compound, symmetry, method, B_0 [GPa]
Y4InN5 (yttrium indium nitride), R-3m, DFT (r2SCAN), 171
MnFeNi4Ga2, P4/mmm, DFT (PBEsol), 189